At the r2SCAN meta-GGA level, Na2Ag3F8 (P-1) shows an energy offset ΔE to the next same-spin valence band of 0.01 eV. At the r2SCAN+rVV10 level, ordered Ba3AsSe0.5S0.5 (P21/c, No. 14) shows an energy offset ΔE to the next same-spin valence band of 0.03 eV. According to r2SCAN+rVV10, C12H24CuN10O8 (P-1, No. 2) has an energy offset ΔE to the next same-spin valence band of 0.65 eV and an E_VBM − E_VBM(opposite spin) of 0.15 eV. According to r2SCAN+U+rVV10, Fr2NaCrCl6 (Fm-3m, No. 225) has an energy offset ΔE to the next same-spin valence band of 0.00 eV.